Computed values

DFT-HSE06 predicts that K2NiF4-type calcium orthogermanate (+1.5% uniaxial strain along [110]) has a calculated bandgap of 5.01 eV.
DFT-r2SCAN gives PdCuAuIn (F-43m) an absorptive part of the interband relative permittivity at 3 eV of 8.3 and an absorptive part of the interband relative permittivity at 5 eV of 5.6.